DFT results

| formula | space group | functional | result |
|---|---|---|---|
| BaLa<sub>2</sub>Ni | R3m, No. 160 | r2SCAN | Bader volume averaged over Ba sites 49.6 Å³; Bader volume averaged over La sites 38.0 Å³; Bader volume averaged over Ni sites 29.5 Å³ |
| ordered CaGa<sub>0.5</sub>Al<sub>3.5</sub> | P4mm, No. 99 | r2SCAN | Bader volume averaged over Ca sites 15.0 Å³; Bader volume averaged over Ga sites 32.5 Å³; Bader volume averaged over Al sites 20.0 Å³ |
| ScAlV<sub>2</sub>O<sub>6</sub> | P1, No. 1 | r2SCAN+U | Bader volume averaged over Sc sites 8.3 Å³; Bader volume averaged over Al sites 3.3 Å³; Bader volume averaged over V sites 8.0 Å³; Bader volume averaged over O sites 12.3 Å³ |
| Ag<sub>2</sub>As<sub>2</sub>O<sub>7</sub> | C2/c, No. 15 | r2SCAN | Bader volume averaged over Ag sites 18.0 Å³; Bader volume averaged over As sites 8.0 Å³; Bader volume averaged over O sites 15.3 Å³ |
| Cs2AgAcI6 | P-3m1 | r2SCAN+rVV10 | Bader volume averaged over Cs sites 44.4 Å³; Bader volume averaged over Ag sites 20.8 Å³; Bader volume averaged over Ac sites 25.6 Å³; Bader volume averaged over I sites 52.7 Å³ |
| Tl<sub>2</sub>MnGaO<sub>6</sub> | P1, No. 1 | r2SCAN | Bader volume averaged over Tl sites 15.5 Å³; Bader volume averaged over Mn sites 7.9 Å³; Bader volume averaged over Ga sites 7.0 Å³; Bader volume averaged over O sites 11.6 Å³ |
| Cs<sub>3</sub>Hg<sub>2</sub>Br<sub>7</sub> | Cmmm, No. 65 | r2SCAN+rVV10 | Bader volume averaged over Cs sites 40.0 Å³; Bader volume averaged over Hg sites 20.5 Å³; Bader volume averaged over Br sites 37.5 Å³ |
| CaMg<sub>3</sub>Ni<sub>2</sub> | P6/mmm, No. 191 | r2SCAN | Bader volume averaged over Ca sites 15.5 Å³; Bader volume averaged over Mg sites 9.0 Å³; Bader volume averaged over Ni sites 36.7 Å³ |